DFT results

BaAg3In3 (space group Pmmn) by r2SCAN+rVV10 -> total spin moment 0.00 μB/formula unit
FeSrF4 (space group Cmc2_1) by PBE+U -> total magnetic moment per formula unit 0.00 μB
Ti2MoHfO8 (space group Cmmm) by TPSS (remark: another spin order may be lower) -> total magnetic moment per formula unit 2.01 μB
orthorhombic antiperovskite Ca3PN by r2SCAN+rVV10 -> total magnetic moment per formula unit 0.00 Bohr magnetons